## RbLaBeSe3 (space group Cmcm)
r2SCAN+rVV10 results
cell volume: 709.2 Å³
number of atoms in the cell: 24
volume per atom: 29.55 Å³

## Sn3Si (space group Cm)
SevenNet-l3i5 (machine-learned potential) results
cell volume: 254.1 Å³
number of formula units Z: 2
volume per atom: 31.76 Å³

## AuScS2 (space group R-3m)
DFT-HSE06 results
cell volume (hexagonal axes, Z = 3): 276.0 Å³

## TaMo3N4 (space group P-6m2)
DFT-r2SCAN results
cell volume: 81.53 Å³
number of formula units Z: 1

## C2GeSi (space group C2/m)
PET-OMAD-S (machine-learned potential) results
cell volume: 189.5 Å³
number of formula units Z: 4

## Co2Ga2Ge (space group P-3m1)
SevenNet-0 (machine-learned potential) results
cell volume (5 atoms): 68.57 Å³
volume per atom: 13.71 Å³

## Zr2AgAl3 (space group R-3m)
DFT-r2SCAN results
cell volume (hexagonal axes): 321.2 Å³
number of formula units Z: 3

## Zn2CoSn (space group P63/mmc)
DFT-r2SCAN results
cell volume (8 atoms): 124.8 Å³
volume per atom: 15.60 Å³

## Ca2As (space group I4/mmm)
DFT-r2SCAN results
cell volume: 327.6 Å³
number of formula units Z: 4
volume per atom: 27.30 Å³

## LaTi2BiO6 (space group R32)
DFT-PBE results
cell volume (hexagonal axes, Z = 3): 372.8 Å³
volume per atom: 12.43 Å³

## Sr2Sc2O5 (space group C2/m)
MACE-MPA-0 (machine-learned potential) results
cell volume (Z = 2): 274.2 Å³

## ordered K0.25Na0.75BeSb (space group P-3m1)
DFT-r2SCAN results
cell volume: 289.8 Å³
number of atoms in the cell: 12

## La2Pd4Al3Si (space group P-4m2)
PET-MAD-S 1.6 (machine-learned potential) results
cell volume (Z = 1): 192.7 Å³

## Cs2ThI6 (space group Fm-3m)
DFT-HSE06 results
cell volume (36 atoms): 1853 Å³

## 4H-SiC (space group P63mc)
MS0 results
cell volume (Z = 4): 82.95 Å³

## CoAl4 (space group I4/mmm)
EAM (force field) results
cell volume (Z = 2): 154.7 Å³
volume per atom: 15.47 Å³